1. CdAsO₂F (P2₁/m, No. 11): DFT-r2SCAN m_h* (∥ b) 0.97 m_0, hole effective mass along [100] 1.1 m_0, hole effective mass perpendicular to the ab plane 11 m_0
2. C₉H₇Cl₂NO (P1̄, No. 2): r2SCAN+rVV10 effective hole mass m_h parallel to [011̄] 3.0 m_0, m_h* at 9° from [011] 4.8 m_0, hole eff. mass (9° from bc-plane normal) 20 m_0
3. K₂PdC₂ (P3̄m1, No. 164): DFT-r2SCAN hole effective mass along the c axis 0.27 m_0
4. BaMgMnS₃ (Cmcm, No. 63): DFT-r2SCAN hole effective mass along the c axis 1.5 m_0, m_h* (∥ b) 3.5 m_0, hole effective mass along [100] 12 m_0
5. Sr2NiWO6 (C2/m): r2SCAN+U hole band mass in a direction inclined at 18° to [100] 2.0 m_0, m_h* (∥ b) 5.7 m_0, m_h at 18° to the (001) plane normal 6.3 m_0
6. Cs₂PbThS₄ (P2/m, No. 10): r2SCAN+rVV10 hole band mass in a direction inclined at 8° to [100] 0.37 m_0, m_h* (∥ b) 0.98 m_0, m_h at 8° to the (001) plane normal 1.9 m_0
7. Sr₂Ti₄O₉F₂ (C2/m, No. 12): DFT-r2SCAN hole effective mass m_h* at 5° from [001] 2.2 m_0, m_h* (∥ b) 6.3 m_0, hole eff. mass (5° from bc-plane normal) 7.2 m_0
8. MgMnMo₂N₄ (P2/c, No. 13): DFT-r2SCAN m_h at 15° to the (001) plane normal 0.82 m_0, hole band mass in a direction inclined at 15° to [100] 1.7 m_0, m_h* (∥ b) 2.2 m_0